{"formula": "Sc2SeTe2", "sg": "R-3m", "xc": "DFT-LDA", "cell volume (hexagonal axes) [Å³]": 380.8, "number of formula units Z": 3}
{"formula": "La2Pd2GeAs", "sg": "P-6m2", "xc": "rev-vdW-DF2", "volume of the conventional unit cell [Å³]": 138.2, "number of formula units Z": 1, "volume per atom [Å³]": 23.03}
{"formula": "Y4CuTe3", "sg": "Cmcm", "xc": "r²SCAN", "unit cell volume (Z = 4) [Å³]": 878.7, "volume per atom [Å³]": 27.46}
{"formula": "TiPt3S3Se5", "sg": "Pm", "xc": "rVV10", "cell volume V (12 atoms) [Å³]": 257.0}
{"formula": "Y2PBr2", "sg": "R-3m", "xc": "vdW-DF3-opt2", "unit cell volume (hexagonal axes) [Å³]": 398.4, "number of formula units Z": 3}
{"formula": "rhombohedral TiF3", "sg": "R-3c", "xc": "PET-OMat (a learned potential that was trained on PBE), at its own relaxed structure and not DFT's", "remark": "in space group Pm-3m", "unit cell volume (hexagonal axes, Z = 6) [Å³]": 370.3, "volume per atom [Å³]": 15.43}
{"formula": "Mg2CdHgSeTe3", "sg": "Pm", "xc": "vdW-DF3-opt2", "cell volume V [Å³]": 263.0, "number of formula units Z": 1}
{"formula": "cesium tetrafluoroaluminate", "sg": "I41/amd", "xc": "GGA-PBE", "volume of the conventional unit cell (Z = 4) [Å³]": 576.0, "volume per atom [Å³]": 24.00}
{"formula": "Ba2SrZr3O9", "sg": "P4/mmm", "xc": "GGA-PBE", "unit-cell volume (Z = 1) [Å³]": 224.7}
{"formula": "CaAg6Sb2", "sg": "P4/mmm", "xc": "r²SCAN", "volume of the conventional unit cell (9 atoms) [Å³]": 194.6}
{"formula": "MgCd2ZnSe4", "sg": "P-42m", "xc": "HSE", "conventional cell volume [Å³]": 214.3, "number of atoms in the cell": 8, "volume per atom [Å³]": 26.79}
{"formula": "BaPd", "sg": "Fm-3m", "xc": "r²SCAN", "volume of the conventional unit cell [Å³]": 269.0, "number of formula units Z": 4}